First-principles data

| compound | symmetry | method | result |
|---|---|---|---|
| La3Rh4Bi2Sb2 | P-3m1, #164 | r²SCAN | E above hull 107 meV atom⁻¹; energy of cohesion 4.75 eV/atom; density of states at the Fermi level 0.49 per eV per atom; bare electronic specific heat coefficient γ 12.6 mJ/(mol K²); mass density 9.29 g/cm3; DFT+SOC formation energy -0.806 eV/atom |
| Ti10Si7 | P-31m, #162 | r²SCAN | E above hull 34 meV atom⁻¹; energy of cohesion 5.45 eV/atom; density of states at the Fermi level 0.46 per eV per atom; bare electronic specific heat coefficient γ 18.5 mJ/(mol K²); mass density 4.35 g/cm3 |
| La2CoS | Cmcm | r2SCAN+rVV10 | E above hull 80 meV atom⁻¹; energy of cohesion 5.31 eV/atom; density of states at the Fermi level 0.43 per eV per atom; bare electronic specific heat coefficient γ 4.04 mJ/(mol K²); mass density 5.99 g/cm3 |
| La2Pd4Pt2Si | I4/mmm, #139 | r²SCAN | E above hull 35 meV atom⁻¹; energy of cohesion 5.43 eV/atom; density of states at the Fermi level 0.37 per eV per atom; bare electronic specific heat coefficient γ 7.92 mJ/(mol K²); mass density 10.96 g/cm3; DFT+SOC formation energy -0.934 eV/atom |
| double perovskite Ba2InTaO6 | - | r²SCAN | molar heat capacity at constant volume at 50 K 48 J/(mol K); molar heat capacity at constant volume at 100 K 110 J/(mol K); molar heat capacity at constant volume at 200 K 175 J/(mol K); molar heat capacity at constant volume at 298 K 206 J/(mol K); molar heat capacity at constant volume at 600 K 236 J/(mol K); molar heat capacity at constant volume at 1000 K 244 J/(mol K) |
| Ba4PdAg2 | C2/m, #12 | r²SCAN | E above hull 30 meV atom⁻¹; energy of cohesion 2.89 eV/atom; density of states at the Fermi level 0.60 per eV per atom; bare electronic specific heat coefficient γ 9.87 mJ/(mol K²); mass density 5.11 g/cm3 |
| Ti3Mn4Ge4 | Immm, #71 | r²SCAN | E above hull 128 meV atom⁻¹; energy of cohesion 4.24 eV/atom; density of states at the Fermi level 0.54 per eV per atom; bare electronic specific heat coefficient γ 14.1 mJ/(mol K²); mass density 6.51 g/cm3 |
| TiTa3Nb2N6 | R32 | PBEsol+DMFT | coefficient of the T-linear term in the electronic heat capacity 9.72 mJ/(mol K²) |
| half-Heusler YPdSb | F-43m | r²SCAN | molar heat capacity at constant volume at 50 K 27.9 J/(mol K); molar heat capacity at constant volume at 100 K 55.5 J/(mol K); molar heat capacity at constant volume at 200 K 69.0 J/(mol K); molar heat capacity at constant volume at 298 K 72.3 J/(mol K); molar heat capacity at constant volume at 600 K 74.1 J/(mol K); molar heat capacity at constant volume at 1000 K 74.7 J/(mol K) |
| Ni13In9 with 6 of 13 Ni atoms replaced by Ag | - | r²SCAN | relative volume change upon formation from the pure elements -10.62 %; enthalpy of formation -0.0668 eV/atom; formation energy relative to competing phases 0.0951 eV/atom |
| MgCN2 | R-3m | r²SCAN | molar heat capacity at constant volume at 50 K 4.0 J/(mol K); molar heat capacity at constant volume at 100 K 21.2 J/(mol K); molar heat capacity at constant volume at 200 K 49.6 J/(mol K); molar heat capacity at constant volume at 298 K 63.6 J/(mol K); molar heat capacity at constant volume at 600 K 82.0 J/(mol K); molar heat capacity at constant volume at 1000 K 90.8 J/(mol K) |
| MgRhP | P-62m, #189 | r²SCAN | E above hull 26 meV atom⁻¹; energy of cohesion 4.32 eV/atom; density of states at the Fermi level 0.25 per eV per atom; bare electronic specific heat coefficient γ 1.77 mJ/(mol K²); mass density 6.02 g/cm3 |
| WB2 | P63/mmc, #194 | a learned potential, harmonic, on a structure that the potential relaxed and DFT didn't | ω_upper/ω_lower of the lowest phonon gap (MLIP, 1 if none) 1.66; MLIP zero-point energy E_ZPE 91.3 meV atom⁻¹; MLIP vibrational entropy S_vib at 298 K 40.2 J/(mol K) |
| Dy2Co3Ga9 | Cmcm, #63 | r²SCAN | E above hull 0.0 meV atom⁻¹; density of states at the Fermi level 0.35 per eV per atom; bare electronic specific heat coefficient γ 11.6 mJ/(mol K²); mass density 8.74 g/cm3 |
| TiPd4Pt3 | Immm | r²SCAN | E above hull 0.0 meV atom⁻¹; energy of cohesion 5.25 eV/atom; density of states at the Fermi level 0.74 per eV per atom; bare electronic specific heat coefficient γ 13.84 mJ/(mol K²); mass density 14.66 g/cm3; DFT+SOC formation energy -0.473 eV/atom |
| AgAlSiO4 | I-4 | r²SCAN | molar heat capacity at constant volume at 50 K 26.6 J/(mol K); molar heat capacity at constant volume at 100 K 53.9 J/(mol K); molar heat capacity at constant volume at 200 K 92.4 J/(mol K); molar heat capacity at constant volume at 298 K 118.3 J/(mol K); molar heat capacity at constant volume at 600 K 153.3 J/(mol K); molar heat capacity at constant volume at 1000 K 165.9 J/(mol K) |
| Ca3AgAl8 | R3m, #160 | r²SCAN | E above hull 108 meV atom⁻¹; energy of cohesion 3.36 eV/atom; density of states at the Fermi level 0.47 per eV per atom; bare electronic specific heat coefficient γ 13.3 mJ/(mol K²); mass density 3.00 g/cm3 |
| Ru2PdSi2 | P4/mbm, #127 | PBEsol+DMFT | coefficient of the T-linear term in the electronic heat capacity 6.445 mJ/(mol K²) |
| La3Mg3IrAu2 | P-62m, #189 | r²SCAN | E above hull 26 meV atom⁻¹; energy of cohesion 4.10 eV/atom; density of states at the Fermi level 0.79 per eV per atom; bare electronic specific heat coefficient γ 16.74 mJ/(mol K²); mass density 8.08 g/cm3; DFT+SOC formation energy -0.677 eV/atom |
| TiMnFeAl | F-43m | PBEsol+DMFT | coefficient of the T-linear term in the electronic heat capacity 45.20 mJ/(mol K²) |
| RhAu2Bi4 | C2/m | r2SCAN+rVV10 | E above hull 83 meV atom⁻¹; energy of cohesion 3.40 eV/atom; density of states at the Fermi level 0.48 per eV per atom; bare electronic specific heat coefficient γ 7.98 mJ/(mol K²); mass density 12.81 g/cm3; DFT+SOC formation energy 0.035 eV/atom |
| Sc2Co3Si4 | Cmce, #64 | r²SCAN | E above hull 44 meV atom⁻¹; energy of cohesion 5.22 eV/atom; density of states at the Fermi level 0.47 per eV per atom; bare electronic specific heat coefficient γ 9.99 mJ/(mol K²); mass density 5.31 g/cm3 |
| TaW3Mo2 | P4/mmm | PBEsol+DMFT | coefficient of the T-linear term in the electronic heat capacity 6.588 mJ/(mol K²) |
| MgTaRh2 | Fm-3m, #225 | PBEsol+DMFT | coefficient of the T-linear term in the electronic heat capacity 7.872 mJ/(mol K²) |